DFT results

Ir3Ga in Cmmm by hybrid DFT (HSE06) => near-Fermi-level density of states (DOS, window half-width ≈ 0.2 eV) 0.427 states/eV per atom, mean carrier speed at the Fermi energy 7.177 10⁵ m/s
cubic diamond (C), O on a lattice site adjacent to S on a lattice site by DFT (r2SCAN) => (1+/2+) CTL above the VBM 0.69 eV
claudetite (As2O3) in P21/c by r²SCAN+rVV10 => E_hull 102 meV atom⁻¹, cohesive energy per atom 4.13 eV per atom, mass per unit volume 4.33 g/cc; vs expt.: cohesive energy 4.1007 eV per atom (claudetite, 0 K), density 4020 kg/m³ (monoclinic (claudetite II))
1T-PtS2, interstitial Li atom by DD-RSH-CAM => (0/1+) CTL above the VBM 1.05 eV, (0/1+) CTL below the CBM 0.02 eV